## perovskite NaMnF₃
r2SCAN+U results
remark: without LO-TO splitting
top zone-centre optical mode: 468 1/cm

## Na₂Y₂O(BO₃)₂ (P2₁/c, No. 14)
DFT-r2SCAN results
m*_DOS (electrons): 0.64 m0
electron effective density of states (Nc) at 300 K: 1.3e+19 cm^-3
energy separation between the two lowest conduction bands: 0.44 eV
effective mass (holes): 7.6 m0
hole DOS effective mass: 14 m0
Nv at 300 K: 1.3e+21 cm^-3

## yttrium silver telluride YAgTe₂ (P4̄2₁m, No. 113)
DFT-r2SCAN results
powder SHG coefficient: 0.74 pm/V
largest second-harmonic generation d coefficient for all-parallel polarisations: 1.01 pm/V
Miller coefficient: 0.001 pm/V

## iron fluoride FeF₄ (P2₁/c, No. 14)
r2SCAN+U+rVV10 results
energy above the hull (EAH): 27 meV per atom
mass density: 3.70 g/cm3